First-principles data

compound & symmetry & method & result & expt. \\
\hline
rhombohedral MgTi$_3$Co$_4$ & R$\bar{3}$m, #166 & r2SCAN & energy above the convex hull 9 meV/atom; energy of cohesion 4.63 eV/atom; density of states at the Fermi level 0.33 per eV per atom; bare Sommerfeld coefficient 6.24 mJ/(mol K²); theoretical density 6.34 g/cc & - \\
tetragonal Zr$_3$As & P4$_2$/n, #86 & r2SCAN & energy above the convex hull 0.0 meV/atom; energy of cohesion 5.82 eV/atom; density of states at the Fermi level 0.68 per eV per atom; bare Sommerfeld coefficient 6.40 mJ/(mol K²); theoretical density 6.97 g/cc & - \\
tetragonal ordered LaPd$_2$Ge$_{1.5}$Si$_{0.5}$ & P$\bar{4}$m2, #115 & r2SCAN & energy above the convex hull 15 meV/atom; energy of cohesion 4.95 eV/atom; density of states at the Fermi level 0.52 per eV per atom; bare Sommerfeld coefficient 6.15 mJ/(mol K²); theoretical density 8.21 g/cc & - \\
monoclinic Mg$_5$Ir & C2/m, #12 & r2SCAN & energy above the convex hull 77 meV/atom; energy of cohesion 2.80 eV/atom; density of states at the Fermi level 0.30 per eV per atom; bare Sommerfeld coefficient 4.20 mJ/(mol K²); theoretical density 4.49 g/cc; SOC-corrected formation energy -0.172 eV/atom & - \\
cubic TiFe$_4$Au & F$\bar{4}$3m, #216 & r2SCAN & energy above the convex hull 69 meV/atom; energy of cohesion 4.57 eV/atom; density of states at the Fermi level 0.47 per eV per atom; bare Sommerfeld coefficient 6.66 mJ/(mol K²); theoretical density 9.64 g/cc; SOC-corrected formation energy -0.120 eV/atom & - \\
Sr2AuIn6 & P-3m1 & r2SCAN & energy above the convex hull 67 meV/atom; energy of cohesion 2.84 eV/atom; density of states at the Fermi level 0.45 per eV per atom; bare Sommerfeld coefficient 9.63 mJ/(mol K²); theoretical density 7.26 g/cc; SOC-corrected formation energy -0.472 eV/atom & - \\
tetragonal LaMgSb$_2$ & P4/nmm, #129 & r²SCAN+rVV10 & energy above the convex hull 62 meV/atom; energy of cohesion 3.83 eV/atom; density of states at the Fermi level 0.35 per eV per atom; bare Sommerfeld coefficient 3.32 mJ/(mol K²); theoretical density 6.05 g/cc; SOC-corrected formation energy -0.923 eV/atom & - \\
orthorhombic LaIr$_2$Ga$_3$ & Cmcm, #63 & r2SCAN & energy above the convex hull 30 meV/atom; energy of cohesion 5.20 eV/atom; density of states at the Fermi level 0.43 per eV per atom; bare Sommerfeld coefficient 6.12 mJ/(mol K²); theoretical density 11.09 g/cc; SOC-corrected formation energy -0.734 eV/atom & - \\
Co2RuAl3 & P4/mmm & r2SCAN & energy above the convex hull 20 meV/atom; energy of cohesion 5.01 eV/atom; density of states at the Fermi level 0.29 per eV per atom; bare Sommerfeld coefficient 4.08 mJ/(mol K²); theoretical density 6.87 g/cc & - \\
Pt3Ag & R-3m & r2SCAN & energy above the convex hull 28 meV/atom; energy of cohesion 4.99 eV/atom; density of states at the Fermi level 1.01 per eV per atom; bare Sommerfeld coefficient 9.48 mJ/(mol K²); theoretical density 18.39 g/cc; SOC-corrected formation energy -0.010 eV/atom & - \\
orthorhombic LaMg$_2$Co & Cmcm, #63 & r2SCAN & energy above the convex hull 121 meV/atom; energy of cohesion 3.01 eV/atom; density of states at the Fermi level 0.74 per eV per atom; bare Sommerfeld coefficient 6.96 mJ/(mol K²); theoretical density 4.57 g/cc & - \\
tetragonal Fe$_2$MnAl & P4/mmm, #123 & r2SCAN & energy above the convex hull 37 meV/atom; energy of cohesion 4.19 eV/atom; density of states at the Fermi level 0.59 per eV per atom; bare Sommerfeld coefficient 5.56 mJ/(mol K²); theoretical density 6.37 g/cc & - \\
PuMg3Rh4 & P4/mmm & r2SCAN & energy above the convex hull 11 meV/atom; energy of cohesion 4.34 eV/atom; density of states at the Fermi level 0.46 per eV per atom; bare Sommerfeld coefficient 8.56 mJ/(mol K²); theoretical density 9.41 g/cc; SOC-corrected formation energy -0.606 eV/atom & - \\
orthorhombic Mg$_3$Ni$_4$P$_4$ & Immm, #71 & r2SCAN & energy above the convex hull 48 meV/atom; energy of cohesion 4.00 eV/atom; density of states at the Fermi level 0.40 per eV per atom; bare Sommerfeld coefficient 10.2 mJ/(mol K²); theoretical density 4.95 g/cc & - \\
tetragonal V$_4$CrNi & P4/mmm, #123 & r2SCAN & energy above the convex hull 84 meV/atom; energy of cohesion 4.50 eV/atom; density of states at the Fermi level 0.91 per eV per atom; bare Sommerfeld coefficient 12.84 mJ/(mol K²); theoretical density 6.92 g/cc & - \\
tetragonal V$_3$RhAu & I4mm, #107 & r2SCAN & energy above the convex hull 96 meV/atom; energy of cohesion 4.79 eV/atom; density of states at the Fermi level 0.83 per eV per atom; bare Sommerfeld coefficient 9.80 mJ/(mol K²); theoretical density 10.55 g/cc; SOC-corrected formation energy -0.228 eV/atom & - \\
CaNiAs2 & I-4m2 & r2SCAN & energy above the convex hull 56 meV/atom; energy of cohesion 3.87 eV/atom; density of states at the Fermi level 0.50 per eV per atom; bare Sommerfeld coefficient 4.68 mJ/(mol K²); theoretical density 5.34 g/cc & - \\
tetragonal LaIr$_2$SnGe & P4/nmm, #129 & r2SCAN & energy above the convex hull 51 meV/atom; energy of cohesion 5.81 eV/atom; density of states at the Fermi level 0.59 per eV per atom; bare Sommerfeld coefficient 7.00 mJ/(mol K²); theoretical density 11.61 g/cc; SOC-corrected formation energy -0.730 eV/atom & - \\
Magnéli phase V$_7$O$_{13}$ & - & r2SCAN & energy above the convex hull 1 meV/atom; energy of cohesion 6.14 eV/atom; density of states at the Fermi level 0.26 per eV per atom; bare Sommerfeld coefficient 12.4 mJ/(mol K²); theoretical density 4.72 g/cc & - \\
EuMo6S8 & R-3 & r2SCAN & energy above the convex hull 0.0 meV/atom; energy of cohesion 5.03 eV/atom; density of states at the Fermi level 0.72 per eV per atom; bare Sommerfeld coefficient 25.6 mJ/(mol K²); theoretical density 5.78 g/cc & - \\
monoclinic MnAs$_4$ & C2/m, #12 & r2SCAN & energy above the convex hull 74 meV/atom; energy of cohesion 3.05 eV/atom; density of states at the Fermi level 0.35 per eV per atom; bare Sommerfeld coefficient 4.10 mJ/(mol K²); theoretical density 5.47 g/cc & - \\
V3(P2O7)2 & P21/c & r²SCAN+U & energy above the convex hull 27 meV/atom; density of states at the Fermi level 0.48 per eV per atom; bare Sommerfeld coefficient 23.9 mJ/(mol K²); theoretical density 3.35 g/cc & - \\
tetragonal Ca$_2$Pt$_5$Cu$_2$In & P4/mbm, #127 & r2SCAN & energy above the convex hull 38 meV/atom; energy of cohesion 4.98 eV/atom; density of states at the Fermi level 0.39 per eV per atom; bare Sommerfeld coefficient 9.1 mJ/(mol K²); theoretical density 12.59 g/cc; SOC-corrected formation energy -0.669 eV/atom & - \\
orthorhombic VPdB & Cmcm, #63 & r2SCAN & energy above the convex hull 74 meV/atom; energy of cohesion 5.55 eV/atom; density of states at the Fermi level 0.66 per eV per atom; bare Sommerfeld coefficient 4.71 mJ/(mol K²); theoretical density 8.43 g/cc & - \\
Y2Pd4GaAl3 & P-4m2 & r2SCAN & energy above the convex hull 57 meV/atom; energy of cohesion 4.70 eV/atom; density of states at the Fermi level 0.60 per eV per atom; bare Sommerfeld coefficient 14.2 mJ/(mol K²); theoretical density 6.82 g/cc & - \\
hexagonal Co$_2$As (dicobalt arsenide) & P$\bar{6}$2m, #189 & r2SCAN & energy above the convex hull 133 meV/atom; energy of cohesion 4.11 eV/atom; density of states at the Fermi level 0.28 per eV per atom; bare Sommerfeld coefficient 2.01 mJ/(mol K²); theoretical density 8.81 g/cc & Co2As (phase not stated): density = 8.28 g/cm³ \\
tetragonal SrPt$_2$AlSi & I$\bar{4}$m2, #119 & r2SCAN & energy above the convex hull 111 meV/atom; energy of cohesion 5.27 eV/atom; density of states at the Fermi level 0.45 per eV per atom; bare Sommerfeld coefficient 5.25 mJ/(mol K²); theoretical density 9.16 g/cc; SOC-corrected formation energy -0.971 eV/atom & - \\
orthorhombic Sr$_3$Au$_2$Sn$_3$ & Cmcm, #63 & r2SCAN & energy above the convex hull 33 meV/atom; energy of cohesion 3.53 eV/atom; density of states at the Fermi level 0.40 per eV per atom; bare Sommerfeld coefficient 7.60 mJ/(mol K²); theoretical density 7.41 g/cc; SOC-corrected formation energy -0.786 eV/atom & - \\
cubic CrMn & Pm$\bar{3}$m, #221 & r2SCAN & energy above the convex hull 23 meV/atom; energy of cohesion 3.34 eV/atom; density of states at the Fermi level 0.67 per eV per atom; bare Sommerfeld coefficient 3.14 mJ/(mol K²); theoretical density 6.30 g/cc & - \\
orthorhombic LiTlTeS3 & Cmcm & r2SCAN & energy above the convex hull 73 meV/atom; energy of cohesion 2.93 eV/atom; density of states at the Fermi level 0.09 per eV per atom; bare Sommerfeld coefficient 1.20 mJ/(mol K²); theoretical density 5.18 g/cc; SOC-corrected formation energy -0.436 eV/atom & - \\
monoclinic Ta$_2$NiTe$_7$ & C2/m, #12 & r²SCAN+rVV10 & energy above the convex hull 20 meV/atom; energy of cohesion 4.25 eV/atom; density of states at the Fermi level 0.14 per eV per atom; bare Sommerfeld coefficient 3.4 mJ/(mol K²); theoretical density 8.10 g/cc; SOC-corrected formation energy -0.332 eV/atom & - \\
hexagonal Ti$_4$InC$_2$Bi & P$\bar{6}$m2, #187 & r2SCAN & energy above the convex hull 49 meV/atom; energy of cohesion 5.52 eV/atom; density of states at the Fermi level 0.39 per eV per atom; bare Sommerfeld coefficient 7.28 mJ/(mol K²); theoretical density 7.24 g/cc; SOC-corrected formation energy -0.676 eV/atom & - \\